Simulation summary

Nb₆GaC₄ (Cmcm) by r²SCAN -> shear modulus μ 138 GPa, Young's modulus (Y) 346 GPa, Poisson ratio 0.26, density 7.85 g/cm³, hydrostatic bulk modulus 239 GPa, universal anisotropy index A^U 0.27
Bi₂SeS₂ (Immm) by r2SCAN with spin–orbit coupling (remark: The undoped crystal's own electrons and holes change the coefficient by 10 μV/K or more up to 10¹⁹ per cm³ at 600 K and up to 10²⁰ at 900 K, and the second set's often at heavier doping and lower temperature too. Those values, of which some even have their sign reversed, hang on the gap, and on giving electrons and holes the same relaxation time. r2SCAN usually makes a gap too narrow. HSE06 gives these bands a gap of 0.41 eV) -> undoped c-axis Seebeck coefficient at 300 K -124 uV/K, undoped c-axis Seebeck coefficient at 600 K -183 uV/K, undoped c-axis Seebeck coefficient at 900 K -187 uV/K
Sn₂VF₆ (C2/m) by r2SCAN with spin–orbit coupling -> V orbital magnetic moment (spin quantization axis along b) -0.027 μ_B
Ba₃Ti₃O₈ (Cmmm), point defect V_O⁰ by r²SCAN -> ΔM_tot per vacancy 1.89 μ_B
FePdP (P4/nmm) by rVV10 -> formation energy from the elements -0.42 eV atom⁻¹
Pm-3m LaZn(100) on I-4 ZnAl2Te4(100) by r2SCAN+rVV10 (remark: this method failed a lab check: work of separation) -> work of interfacial separation 1.52 J/m2
Al₃BP₃Sb (P3m1) by PBEsol -> softest optical mode frequency at q = 0 (negative if unstable) 43.78 1/cm
Tl(0001) on Mo2N(101) (anti-anatase structure) by r2SCAN+rVV10 -> work of separation (WoS) 1.63 J/m2, work of adhesion (capped at twice the metal surface energy) 0.94 J/m2, equilibrium contact angle 0 deg, interface distance d_int 2.09 Å
Fe₂NbGa (P4/mmm) by r²SCAN -> mean local plus induced spin moment per Fe atom 1.78 μ_B
ruthenium (P6₃/mmc) by r²SCAN -> shear modulus μ 201 GPa, Young's modulus (Y) 502 GPa, Poisson ratio 0.25, density 12.4 g/cm³, hydrostatic bulk modulus 336 GPa, universal anisotropy index A^U 0.06 [observed: Ru (hcp, P63/mmc): shear modulus 173 GPa (298 K, annealed), Young's modulus 414 GPa (293 K, static), Poisson's ratio 0.25, bulk modulus 320.8 GPa; Ru (hexagonal close packed, P63/mmc): density 12.2 g/cm³]
CaAs₂O₄ (I4/mmm) by DSH -> calculated smallest valence-to-conduction band gap at the same k-point 2.462 eV
CaRuIrAs2 (I-4m2) by r²SCAN -> main component Vzz of the EFG tensor at Ca -1.30 ×10²¹ V/m², electric field gradient asymmetry η at the calcium nucleus 0.00, Ca NQCC (absolute value) 1.29 MHz, maximum calcium nuclear quadrupole resonance (NQR) frequency 0.276 MHz, electric field gradient asymmetry η at the ruthenium nucleus 0.00
Mg3MnTe4 (Pmn21) by r²SCAN -> magnetization M 0.00 μ_B/atom
CaBi(BO₃)₂ (R3̄) by r²SCAN -> main component Vzz of the EFG tensor at O -6.61 ×10²¹ V/m², electric field gradient asymmetry η at the oxygen nucleus 0.95, O NQCC (absolute value) 4.09 MHz, maximum oxygen nuclear quadrupole resonance (NQR) frequency 1.09 MHz
Pb₂Cd₂SnS₅ (R3̄m), point defect F_S (next to 3 Cd and 3 Pb), 1/20 substitution by HSE06 (remark: doubtful: the cells may differ in a second way, such as a distortion that only some of them made, so their differences needn't come from the stated change) -> calculated widest gap in the density of states around EF 1.417 eV
Ag2In2Te3S (C2), (001) surface, ending in Ag over Te, from the bulk band edges by r2SCAN+rVV10 -> surface ionization potential 5.21 eV